Simulation summary

Calculations on C6H3Cl2NO2 in P21/m, no. 11 with rVV10 yield a unit-cell volume (28 atoms) of 345.8 Å³ and a volume per atom of 12.35 Å³. Calculations on BaP (barium phosphide) in P-62m, no. 189 with r²SCAN+rVV10 yield a unit cell volume (Z = 6) of 396.6 Å³. Calculations on intermetallic Fe2Pt in P2/m, no. 10 with r²SCAN yield a volume of the conventional unit cell (Z = 2) of 80.46 Å³. Calculations on intermetallic TaCuZn2 in P4/mmm, no. 123 with vdW-DF-C09 yield a conventional cell volume (Z = 1) of 55.49 Å³. Calculations on gallium selenide in Pnnm, no. 58 with GGA-PBE yield a volume of the conventional unit cell (8 atoms) of 219.4 Å³. Calculations on Th(AsO4)Cl in C2/m with r²SCAN yield a cell volume V of 483.0 Å³ and a number of atoms in the cell of 28. Calculations on Sc2GeO5 in C2/c with r²SCAN yield a unit cell volume of 1218 Å³ and a number of atoms in the cell of 96. With r²SCAN, we obtain for Co2Al in Cmmm a volume of the conventional unit cell (Z = 4) of 137.2 Å³.